RbNpSnTe3 (P21/m) by r2SCAN+rVV10 => cell volume V (Z = 2) 473.4 Å³
ordered Mg0.5Cd0.5PbAs2 (I-4) by LDA => unit cell volume 448.9 Å³, number of atoms in the cell 16